1. Cs15KTa8I48 in F-43m: r2SCAN+rVV10 net magnetic moment 8.00 μB per formula unit
2. B1 sodium hydride: r2SCAN+rVV10 total magnetic moment 0.00 μB per formula unit
3. Be16Si16BiAs15P16 in P1: r2SCANh magnetic moment 0.00 μB per formula unit
4. MnFe2P in I-4: r²SCAN magnetic moment 7.67 μB per formula unit
5. La2PtGe6 in Amm2: r²SCAN magnetic moment per formula unit 0.00 μB
6. K4CdBr6 in Im-3m: r2SCAN+rVV10 magnetic moment 0.00 μB per formula unit
7. Mn3Sn in P63/mmc: GGA-PBEsol (remark: other calculations of this phase find no net moment) total spin moment 4.98 μB per formula unit
8. Ca2CoNi3Ge4 in P-4m2: r²SCAN net magnetic moment 0.00 μB/formula unit
9. Ni8Te in I4/mmm: GGA-PBEsol total spin moment 1.54 μB/formula unit
10. NpSe2 (neptunium diselenide) in P4/nmm: LDA (remark: another spin order may be lower) magnetic moment per formula unit 3.80 μB
11. MnV(P2O7)2 in P1: r2SCAN+U total spin moment 4.0 μB per formula unit
12. CuZn2GaTe4 in I-42m: r2SCAN+rVV10 magnetic moment 0.00 μB per formula unit
13. HgTaO3 in P-31m: r2SCAN+D4 total spin moment 0.00 μB per formula unit
14. Sr2ZrIrO6 in C2/m: LDA total spin moment per formula unit 0.00 μB
15. MnFe4Al2Si in P4/mmm: GGA-PBEsol magnetic moment per formula unit 0.00 μB
16. ScNi3Be in Pm-3m: r²SCAN total magnetic moment per formula unit 0.00 μB
17. Na7C18(BH4)3 in P3m1: r2SCAN+rVV10 net moment 0.00 μB/formula unit
18. Bi3PS2 in C2/c: r2SCAN+rVV10 total spin moment 0.00 μB/formula unit
19. cubic double perovskite Sr2AlSbO6: HSE06 total magnetic moment 0.00 μB per formula unit
20. Ti5CrSb2 in I4/mcm: r²SCAN total magnetic moment 0.00 μB per formula unit
21. Ba2CeUO6 in C2/m: r2SCAN+U magnetic moment 0.00 μB/formula unit
22. SrWO4 (strontium tungstate) in I41/amd: HSE06 total spin moment 0.00 μB/formula unit
23. LiNiAsO4 in P4122: r2SCAN+U magnetic moment 0.00 μB/formula unit
24. Ba2YSb2 in Ibam: r2SCAN+rVV10 net moment 0.00 μB/formula unit